Calculated properties

| compound | symmetry | system | method | remark | result |
|---|---|---|---|---|---|
| L21 TiMnRh₂ | - | - | r2SCAN meta-GGA | metallic, and in good metals electrons carry most of the heat | bulk over shear modulus 2.34; longitudinal sound speed 5.90 km/s; transverse sound speed 3.08 km/s; mean sound speed 3.44 km/s; Debye temperature 422 K; minimum lattice thermal conductivity 1.1 W/(m K) |
| LiBr (100) [Fm3̄m] on top of Mg₂Sn (110) [Fm3̄m], lattice match 2 | - | - | r2SCAN+rVV10 with HSE06 band edges | - | valence offset (film less substrate) -3.91 eV; conduction offset (film less substrate) 2.18 eV |
| Li₄FeH₆ | R3̄c | - | HSE06 hybrid DFT | - | theoretical least direct gap 3.87 eV; theoretical band gap with spin-orbit coupling 3.84 eV |
| Ti₂TaMo₃ | Cmmm | - | r2SCAN meta-GGA | - | absorption of a small sphere in water (400 to 700 nm) 14 μm²/μm³; absorption of a small sphere in water (700 to 1350 nm) 4.1 μm²/μm³ |
| bilayer with PtSTe on top of W₀.₇₅Mo₀.₂₅S₂ | - | - | r2SCAN+rVV10 | - | binding energy 16.1 meV/Å²; spacing 3.66 Å; interface dipole -0.0960 eV |
| Ag₂In₂Te₃S | C2 | - | r2SCAN+rVV10 | - | elastic constant (C46) -0.3 GPa |
| Y₂BiO₂ | I4/mmm | (001)-oriented surface, outermost layer Y, subsurface 2 O and, on the other side, outermost layer Bi, subsurface Y | r2SCAN meta-GGA | - | mean surface energy 1.31 J/m²; mean tensile surface stress averaged over directions -0.3 N/m |
| YBiO₃ | R3̄ | - | r2SCAN meta-GGA | - | energy above hull 79 meV/atom; cohesive energy 5.50 eV/atom; density 7.43 g/cm³; formation energy with spin-orbit coupling -2.427 eV/atom |
| Zr₂TiGeO₈ | C222 | - | r2SCAN meta-GGA | - | lattice constant a 5.459 Å; lattice constant b 10.16 Å; lattice constant c 5.460 Å |
| SrMg₂PtIn | I4mm | - | r2SCAN meta-GGA | - | resistivity times mean free path along worst axis 12.7 ×10⁻¹⁶ Ω m² |
| BaPd4Sb4 | I4/m | (130) surface | r2SCAN meta-GGA | - | work function 4.0 eV |
| CsRbSn₂Sb₂ | P3m1 | - | r2SCAN+rVV10 | - | electron mass (in the ab plane) 0.11 m_e; electron mass (along c) 0.16 m_e |
| LiTl₂FeF₆ | Fm3̄m | neutral missing F atom, supercell size: 40 atoms | DFT (PBEsol) | - | net spin moment of the cell 19 μB; largest spin moment on one atom 3.936 μB |
| K₃Sb (0001) [P6₃/mmc] on top of GdAlO₃ (110) [Pnma] | - | - | r2SCAN+rVV10 with HSE06 band edges | 4f levels left out | valence offset (film less substrate) 4.14 eV; conduction offset (film less substrate) -1.82 eV |
| Y₂PdGe₃ | P6/mmm | - | r2SCAN meta-GGA | - | absorption of a small sphere in water (400 to 700 nm) 13 μm²/μm³; absorption of a small sphere in water (700 to 1350 nm) 5.4 μm²/μm³ |
| GaAlSb₂ | P4̄m2 | 600 K | r2SCAN+rVV10 | - | median free path (heat carriers) 430 nm; median speed (heat carriers) 2.4 km/s; median lifetime (heat carriers) 180 ps |